When MoTiN (I41md) is calculated with DFT-PBEsol, the volume of the unit cell is 141.8 Å³ and the number of atoms in the cell is 12.

When gamma-MgH2 (Pbcn) is calculated with DFT-PBEsol, the volume of the conventional unit cell (12 atoms) is 117.7 Å³ and the volume per atom is 9.804 Å³.

When AgCl (P63mc) is calculated with DFT-PBEsol, the cell volume V (Z = 2) is 102.0 Å³.

We ran HSEsol on AlNiLa (C2/m) and found that its unit cell volume (12 atoms) is 242.7 Å³.

We ran r2SCAN+rVV10 on NbSr2O4 (P4/mmm) and found that its unit-cell volume (14 atoms) is 204.7 Å³ and its volume per atom is 14.62 Å³.

When KRb2Cu3P2 (R-3m) is calculated with DFT (LDA), the conventional cell volume (hexagonal axes) is 554.4 Å³ and the number of atoms in the cell is 24.

When NbPd2Al3 (P4/mmm) is calculated with TM, the unit cell volume (6 atoms) is 89.28 Å³.

When NbLaCaBaO6 (I-4) is calculated with DFT-r2SCAN, the unit cell volume is 303.5 Å³ and the number of formula units Z is 2.

When AlScO3 (R3c) is calculated with DFT-PBEsol, the unit cell volume (hexagonal axes, 30 atoms) is 292.6 Å³.

When NbMoS4 (Cm) is calculated with PBE+D3(BJ), the unit cell volume is 211.5 Å³ and the number of formula units Z is 2.

When Sn3SiGe4 (P-43m) is calculated with PET-OMAD-S (machine-learned potential), the unit-cell volume is 212.1 Å³, the number of atoms in the cell is 8 and the volume per atom is 26.51 Å³.

We ran DFT-r2SCAN on Ir8Ru3Hf3CsSb2 (P4/mmm) and found that its cell volume V (Z = 1) is 321.8 Å³.

We ran DFT-r2SCAN on Cu3Co8V5Ti3Si8 (Pmm2) and found that its unit cell volume (Z = 1) is 340.2 Å³.

We ran DFT-PBEsol on NiRhLaCa (Amm2) and found that its unit cell volume (8 atoms) is 174.0 Å³.

When SiSn (R3m) is calculated with PET-OMAD-S (machine-learned potential), the unit cell volume (hexagonal axes) is 1452 Å³ and the number of formula units Z is 27.

We ran DFT-r2SCAN on Ga2FeHf6 (P-62m) and found that its conventional cell volume (Z = 1) is 172.5 Å³.

We ran MACE-MPA-0 (machine-learned potential) on Ti2ZrHfSi4 (Pmm2) and found that its unit cell volume (8 atoms) is 130.5 Å³.

When AuLiCl2 (I-42d) is calculated with r2SCAN+D3(BJ), the unit-cell volume is 358.6 Å³, the number of atoms in the cell is 16 and the volume per atom is 22.41 Å³.

We ran DFT-r2SCAN on Zr4CN3 (Pm-3m) and found that its cell volume is 98.40 Å³ and its number of atoms in the cell is 8.

When Nb2ZrMoO8 (Pmm2) is calculated with PET-OMat-S (machine-learned potential), the cell volume V (12 atoms) is 130.1 Å³.

We ran r2SCAN+U on Fe5Na3O8 (P-4) and found that its unit-cell volume is 205.9 Å³, its number of formula units Z is 1 and its volume per atom is 12.87 Å³.

When TaAs2 (I4/mmm) is calculated with DFT-PBEsol, the volume of the unit cell (6 atoms) is 97.77 Å³ and the volume per atom is 16.30 Å³.

When ReTi2 (P-3m1) is calculated with DFT-r2SCAN, the cell volume is 46.80 Å³ and the number of atoms in the cell is 3.

We ran DFT-PBEsol on Pd2Te3 (R-3) and found that its conventional cell volume (hexagonal axes, 30 atoms) is 700.9 Å³.

When MoW2Si6 (C222) is calculated with DFT-PBE, the volume of the conventional unit cell (Z = 2) is 244.0 Å³ and the volume per atom is 13.56 Å³.

When FrKI2 (R-3m) is calculated with AM05, the volume of the conventional unit cell (hexagonal axes) is 645.2 Å³ and the number of formula units Z is 3.

When In5CoLa (P4/mmm) is calculated with DFT-PBEsol, the unit cell volume is 158.6 Å³ and the number of formula units Z is 1.

When Pt7ZrSi2 (I4/mmm) is calculated with MACE-MPA-0 (machine-learned potential), the conventional cell volume (20 atoms) is 319.9 Å³.

When CoS (R3m) is calculated with DFT-r2SCAN, the conventional cell volume (hexagonal axes, Z = 9) is 237.1 Å³.

When Ni4MoP (C2/m) is calculated with DFT-r2SCAN, the unit cell volume (24 atoms) is 272.6 Å³ and the volume per atom is 11.36 Å³.

We ran OFR2 on Mo4GeC2Sb (P-6m2) and found that its unit cell volume (Z = 1) is 111.5 Å³ and its volume per atom is 13.94 Å³.

When AlGaSc2N4 (P4mm) is calculated with PET-OMat-S (machine-learned potential), the unit cell volume (8 atoms) is 83.67 Å³ and the volume per atom is 10.46 Å³.